Calculated properties

When MgNiO3 (R-3) is calculated with r²SCAN+U, the C15 is 1.4 GPa.
When InGeSe (R-3m) is calculated with r2SCAN meta-GGA, the shear modulus is 15 GPa and the Young's modulus of elasticity is 37 GPa.
When NaTeBr4 (Cccm) is calculated with r²SCAN+rVV10, the electronic DOS at the Fermi energy is 0.12 per eV per atom.
When neutral V_Zn in Cs2SnZn2Te4 (P-1) (27-site supercell) is calculated with DFT (PBEsol), the mean radial displacement of the defect's first coordination shell (positive outward) is 0.127 Å and the maximum change in position of a host atom is 0.228 Å.
We ran PET-OMat-S+D3(BJ) (machine-learned potential) on Hf2SnSSe5 (Cm) (+2% [010] uniaxial strain) and found that its lowest zone-centre optic mode frequency (negative when imaginary) is 42.51 1/cm.
We ran HSE06 + spin-orbit coupling on the interface of AlAs1−xSbx (x = 0.4375) with InP, pseudomorphic on InP(001) and found that its conduction-band edge of InP above that of AlAs0.5625Sb0.4375 is -0.554 eV, its valence-band edge of AlAs0.5625Sb0.4375 above that of InP is 0.386 eV, its calculated band gap of AlAs0.5625Sb0.4375 is 1.553 eV and its calculated band gap of InP is 1.384 eV.
When V_Ba in Ba3Ti2O7 (Fmm2) (8c site (0, 0.18, 0.0), most favorable growth conditions for this defect) is calculated with r²SCAN with HSE06 band edges (remark: further charges may be stable), the energy of formation for net charge 0 with the electron chemical potential at the VBM is 3.82 eV, the energy of formation for net charge -1 with the electron chemical potential at the VBM is 4.46 eV and the energy of formation for net charge -2 with the electron chemical potential at the VBM is 5.20 eV.
When LiBa2Sr2Bi3O12 (Fmmm) is calculated with HSE06 hybrid DFT (remark: doubtful), the mh* (harmonic average over directions) is 1.382 m_e.
We ran r²SCAN+rVV10 on tin-119 Mössbauer spectra of La2In3SnTe6 (C2/m) and found that its Sn IS vs. CaSnO3 or SnO2 is 3.49 mm/s, its ΔEQ(Sn) is 0.19 mm/s, its Sn-site Vzz is -2.03 ×10²¹ V/m² and its quadrupole asymmetry parameter for tin is 0.93.
We ran r²SCAN+rVV10 on TlAtBr4 (C2/c) and found that its mean Bader charge on thallium atoms is 1.12 e, its mean Bader charge on astatine atoms is 0.38 e and its mean Bader charge on bromine atoms is -0.38 e.
When neutral V_Ta in Sr3Ta2TiO9 (P-3m1) (30-atom supercell, referenced to the pure elements) is calculated with r2SCAN meta-GGA, the formation energy is 5.38 eV.
When CsRb2SiF7 (P4/mbm) is calculated with r2SCAN meta-GGA, the √⟨u_c²⟩ of F at 298 K is 0.144 Å and the u_rms of F perpendicular to c at 298 K is 0.156 Å.
When Ta3NbAsN3 (Cm) is calculated with HSE06 hybrid DFT (remark: doubtful: it includes the strain energy of another functional's geometry), the ΔEf is -0.82 eV per atom.
We ran r²SCAN+rVV10 with HSE06 band edges on Li_Mg in ordered Mg0.75Hg0.25Se (Pmn2_1) (at (0.25, 0.33, 0.5) on the 4b Wyckoff position) (remark: further charges may be stable) and found that its zero-phonon line energy E_ZPL for capture of an electron by the defect with charge 0 is 1.98 eV, its structural relaxation energy after a defect of charge 0 captures an electron is 0.59 eV, its average phonon energy for electron capture in charge state 0 is 25 meV, its lower limit on the Huang–Rhys factor for electron capture by a center of charge 0 is 24.0, its classical barrier for electron capture by multiphonon emission at a center of charge 0 is 0.80 eV and its luminescence band maximum for radiative capture of an electron by the defect with charge 0 is 1.38 eV.
When Mn on Mg's site in SrMg2Sb2 (P-3m1) (in the growth that favours it most) is calculated with r²SCAN+rVV10 with HSE06 band edges, the energy of formation for net charge -1 with the electron chemical potential at the VBM is 1.57 eV and the energy of formation for net charge -2 with the electron chemical potential at the VBM is 3.39 eV.
We ran r2SCAN meta-GGA on D022 Pd3In (+2.4% shear, axes [100] and [001]) and found that its average nearest-neighbor distance is 2.762 Å, its d_min(Pd–first shell) is 2.761 Å and its distance from Pd to its farthest first-shell neighbor is 2.920 Å.